r²SCAN run on Ca2Pt4GaGe3 in P-4m2 finished: E_above_hull = 3 meV per atom, atomization energy per atom = 5.01 eV per atom, D(EF) = 0.51 per eV per atom, unrenormalised electronic heat capacity coefficient = 12.0 mJ/(mol K²), crystal density = 10.23 g/cm³, formation energy with SOC = -0.854 eV per atom
r²SCAN+rVV10 run on Nb2PdSe2S4 in C2/m finished: E_above_hull = 0.0 meV per atom, atomization energy per atom = 4.89 eV per atom, D(EF) = 0.16 per eV per atom, unrenormalised electronic heat capacity coefficient = 3.42 mJ/(mol K²), crystal density = 5.25 g/cm³
r²SCAN+rVV10 run on amorphous Hf0.6Ba0.35Sc0.05O1.625 (remark: a learned potential made the glass) finished: vibrational entropy at 300 K = 2.92 k_B per atom, ZPVE = 58.9 meV per atom
PBEsol+DMFT run on ThCr2Si2-type RbCo2Se2 finished: electronic specific heat coefficient Cel/T = 87.10 mJ/(mol K²)